EuAmZrTiO6 in #216 by r2SCAN+U → states at the Fermi level 0.12 per eV per atom